Simulation summary

Ba₂CaSn₂ (C2/m) by DFT-r2SCAN -> C11 30.6 GPa, C12 21.6 GPa, C13 17.2 GPa, C22 60.2 GPa, C23 16.6 GPa, C33 54.3 GPa
Cu₂ScO₄ (C2/c) by DFT-r2SCAN -> C46 -5.7 GPa
C₂₂H₂₄O₄S₂ (P1̄) by r²SCAN+rVV10 -> C45 0.5 GPa, C46 -0.6 GPa, C56 0.1 GPa
Ti2NbB6 (P6/mmm) by DFT-r2SCAN -> C11 656 GPa, C12 87.5 GPa, C13 131 GPa, C33 470 GPa, C44 261 GPa
SrBiO₂(NO₃) (Cm) by DFT-r2SCAN -> C11 116 GPa, C12 26.4 GPa, C13 23.1 GPa, C22 62.2 GPa, C23 33.5 GPa, C33 99.6 GPa
AgSnAsS4 (Imma) by DFT-r2SCAN -> C11 98.4 GPa, C12 44.5 GPa, C13 56.6 GPa, C22 116 GPa, C23 59.7 GPa, C33 85.3 GPa
SnBS₃ (P2₁/c) by r²SCAN+rVV10 -> C11 37.2 GPa, C12 9.1 GPa, C13 21.0 GPa, C22 83.2 GPa, C23 1.0 GPa, C33 42.9 GPa
Ta4CoSi (I422) by DFT-r2SCAN -> C11 364 GPa, C12 179 GPa, C13 147 GPa, C33 378 GPa, C44 116 GPa, C66 127 GPa
Ca₃RhIn (Fmmm) by DFT-r2SCAN -> C11 81.0 GPa, C12 25.6 GPa, C13 26.2 GPa, C22 62.1 GPa, C23 22.4 GPa, C33 70.3 GPa
BaIrGa₂ (Cmcm) by DFT-r2SCAN -> C44 26.4 GPa, C55 52.5 GPa, C66 14.9 GPa
Ca3PdAl3 (C2/m) by DFT-r2SCAN -> C46 5.3 GPa
zero-dimensional perovskite Cs₄SnBr₆ by r²SCAN+rVV10 -> C11 22.5 GPa, C12 9.5 GPa, C13 9.8 GPa, C33 28.5 GPa, C44 9.8 GPa, C14 -0.4 GPa
Au₁₂Ge (Im3̄) by DFT-r2SCAN -> C11 180 GPa, C12 118 GPa, C44 10.2 GPa
epsilon-Cu3Sn (Cmcm) by DFT-r2SCAN -> C11 176 GPa, C12 89.2 GPa, C13 98.0 GPa, C22 158 GPa, C23 106 GPa, C33 208 GPa
C₁₂H₁₀F₃N₃O (P1̄) by r²SCAN+rVV10 -> C45 -1.0 GPa, C46 0.5 GPa, C56 -0.7 GPa
Ru₂HfAl (P4/mmm) by DFT-r2SCAN -> C11 381 GPa, C12 118 GPa, C13 127 GPa, C33 402 GPa, C44 70.8 GPa, C66 103 GPa
MnAu4Al (C2/m) by DFT-r2SCAN -> C44 67.5 GPa, C55 39.5 GPa, C66 52.6 GPa, C15 -11.5 GPa, C25 0.6 GPa, C35 25.7 GPa
CH₁₀Cl₃MnNO₂ (P2₁/c) by r²SCAN+U+rVV10 -> C44 9.3 GPa, C55 6.3 GPa, C66 9.1 GPa, C15 -2.3 GPa, C25 -1.9 GPa, C35 -1.7 GPa
KCe(SO₄)₂·H₂O (P2₁/c) by r²SCAN+U -> C44 15.8 GPa, C55 24.4 GPa, C66 19.3 GPa, C15 6.3 GPa, C25 10.2 GPa, C35 6.7 GPa
Sc₆SbP₃S₂ (C2/m) by DFT-r2SCAN -> C11 199 GPa, C12 38.0 GPa, C13 42.0 GPa, C22 175 GPa, C23 71.4 GPa, C33 172 GPa
CaBi₂O₄ (C2/m) by r²SCAN+rVV10 -> C44 42.4 GPa, C55 36.4 GPa, C66 21.2 GPa, C15 -7.2 GPa, C25 -1.4 GPa, C35 -22.4 GPa
CuNbO3 (P21/c) by DFT-r2SCAN -> C46 8.4 GPa
BaNi2Sb2 (C2/m) by DFT-r2SCAN -> C46 15.0 GPa
AgAsF₆ (P3̄1c) by DFT-r2SCAN -> C11 24.7 GPa, C12 11.7 GPa, C13 11.5 GPa, C33 27.4 GPa, C44 9.2 GPa, C15 -6.3 GPa